Task: estimate the GGA-PBEsol result for ZnInGaSe4 (I-4).
Answer: unit cell volume (14 atoms) 348.9 Å³

Q: What does PET-OMat-S (machine-learned potential) give for TaNb3AsP3 (Cm)?
A: The cell volume V is 264.5 Å³ and the number of atoms in the cell is 16.

Q: What does GGA-PBE give for Ru3Ni2 (P4/mmm)?
A: The volume of the conventional unit cell is 127.1 Å³, the number of formula units Z is 2 and the volume per atom is 12.71 Å³.

Q: What does MACE-MPA-0 (machine-learned potential) give for filled skutterudite CeRu4P12?
A: The unit cell volume is 526.7 Å³, the number of formula units Z is 2 and the volume per atom is 15.49 Å³.